With r2SCAN+D4, we obtain for Al3InS6 in Cm a unit-cell volume of 502.7 Å³ and a number of formula units Z of 2.

With r²SCAN, we obtain for InBPAs in R3m a unit cell volume (hexagonal axes, Z = 3) of 234.2 Å³.

With r2SCAN+rVV10, we obtain for Ti2SiTe6 in P-31m a unit-cell volume (9 atoms) of 249.8 Å³.

Calculations on CsPN2 in Fd-3m with vdW-DF-cx yield a volume of the conventional unit cell of 451.1 Å³ and a number of formula units Z of 8.

Calculations on Ta2Zr3MoC6 in P3m1 with r²SCAN yield a conventional cell volume (12 atoms) of 142.4 Å³.

Calculations on ZrTi2CdIn2 in I4/mmm with HSE06 yield a unit cell volume of 474.3 Å³ and a number of atoms in the cell of 24.

Calculations on Ti3V3Al2C4 in P3m1 with PET-OMAD-S (machine-learned potential) yield a unit cell volume (12 atoms) of 137.5 Å³.

Calculations on Y3Pd2Sn7 in R-3m with PBEsol yield a unit cell volume (hexagonal axes, Z = 3) of 867.9 Å³.

Calculations on rock-salt vanadium monohydride in Fm-3m with MACE-MPA-0 (machine-learned potential) yield a cell volume V (8 atoms) of 63.10 Å³.

Calculations on CdZn4SSe4 in R3m with AM05 yield a cell volume (hexagonal axes) of 708.8 Å³, a number of formula units Z of 3 and a volume per atom of 23.63 Å³.

With r²SCAN, we obtain for ThCr2Si2-type SrCo2P2 in I4/mmm a unit-cell volume (10 atoms) of 164.7 Å³.

Calculations on Ti2FePtSb2 in I-42d with r²SCAN yield a volume of the unit cell of 439.3 Å³, a number of atoms in the cell of 24 and a volume per atom of 18.30 Å³.